First-principles data

L-LiO8Ta3
functional: DD-RSH-CAM
computed band gap: 6.28 eV

Ag3As2O8Sc (C2/m, monoclinic), at 2 GPa
functional: DFT-PBEsol
volume: 12.9 Å³/atom

K2P2S6 (Immm, orthorhombic)
functional: r2SCAN+rVV10 and r2SCAN
strongest Raman line: 417 cm-1
strongest Raman line percent of area: 42
strongest Raman line efficiency: 1700 ×10⁻⁹ per cm per sr
total Raman efficiency: 4100 ×10⁻⁹ per cm per sr
mean electronic permittivity: 4.04

Fm-3m MgSe(100) on P4/nmm LaCuOSe(102)
functional: r2SCAN+rVV10
work of separation: 1.12 J/m²
shortest distance across: 1.99 Å
interface dipole: 0.36 eV

cubic SrTe(100)/rhombohedral RbLaO2(10-14) heterostructure
functional: r2SCAN+rVV10 with HSE06 band edges
valence offset (film less substrate): 1.12 eV
conduction offset (film less substrate): -1.43 eV

NbVAs2 (Pnma)
functional: DFT-r2SCAN
largest spin moment within a sphere: 1.35 μB
best other order less best altermagnet: -137 meV per magnetic atom

amorphous cobalt-iron-boron (57 at.% Co, 28 at.% Fe and 15 at.% B)
functional: DFT-r2SCAN
remark: a learned potential made the glass
density: 8.13 g/cm³

Ba5Cd2O2Sb4 (C2/m, monoclinic), (001) surface, Ba-terminated, with O beneath, from the bulk band edges
functional: DFT-HSE06
surface ionization energy: 2.19 eV

B2Co7Sc3 (R-3m, rhombohedral)
functional: DFT-r2SCAN
states at the Fermi level per eV per atom of its element (Sc 3d): 0.27
states at the Fermi level per eV per atom of its element (Co 3d): 0.56
states at the Fermi level per eV per atom of its element (B 2p): 0.12

As2Cu2GeS2Si (R3m, rhombohedral), 1 + 1 superlattice
functional: DFT-PBEsol
density of states within about 0.4 eV of the Fermi level: 0.093 states/eV per atom

melt-quenched amorphous germanium-arsenic-tellurium-selenium (8 at.% Ge, 27 at.% As, 53.3 at.% Te and 11.7 at.% Se)
functional: r2SCAN+D3
remark: a learned potential made the glass
formation energy: 0.0648 eV/atom

melt-quenched amorphous Sc-doped SiO2 (21 cation % Sc)
functional: DFT-r2SCAN
remark: a learned potential made the glass
formation energy: -3.045 eV/atom